DFT results

| formula | symmetry | method | result |
|---|---|---|---|
| TlAsTeO6 | P312, #149 | r2SCAN | volume of the unit cell (Z = 1) 139.4 Å³ |
| CoRu2Cu | P-6m2, #187 | PBE | volume of the unit cell 51.13 Å³; number of formula units Z 1; volume per atom 12.78 Å³ |
| LuZrTaO6 | P42nm | PBEsol | volume of the unit cell (18 atoms) 228.0 Å³; volume per atom 12.67 Å³ |
| ordered LaZnGe0.5Sn0.5 | Amm2, #38 | r2SCAN | volume of the unit cell (12 atoms) 297.8 Å³; volume per atom 24.82 Å³ |
| TiSiC2 | P-4m2 | PBE | volume of the unit cell (4 atoms) 47.35 Å³ |
| MgAgP | P4/nmm, #129 | r2SCAN | volume of the unit cell (Z = 2) 105.7 Å³ |
| Ta2NbIr | P42/mmc, #131 | r2SCAN+SOC | volume of the unit cell 136.0 Å³; number of formula units Z 2 |
| ordered AlP0.25As0.5Sb0.25 | P3m1, #156 | PBEsol | volume of the unit cell 189.3 Å³; number of atoms in the cell 8 |
| Be4B6O12Te | I-43m, #217 | r2SCAN | volume of the unit cell (46 atoms) 388.7 Å³; volume per atom 8.450 Å³ |
| ScMgAg2Au3 | C2, #5 | HSE06 | volume of the unit cell 260.9 Å³; number of atoms in the cell 14; volume per atom 18.64 Å³ |
| BaSr2TeSe2 | Cc | PBEsol | volume of the unit cell (24 atoms) 809.2 Å³; volume per atom 33.72 Å³ |
| ScMnNS | P4/mmm | PET-OMat-S (machine-learned potential) | volume of the unit cell 54.31 Å³; number of atoms in the cell 4; volume per atom 13.58 Å³ |